Calculated properties

When Co0.62Cr0.2Si0.18 amorphous alloy is calculated with r2SCAN (remark: a learned potential made the glass; some cells are partly ordered), the vibrational entropy at 300 K is 3.33 k_B per atom and the zero-point energy is 40.6 meV/atom.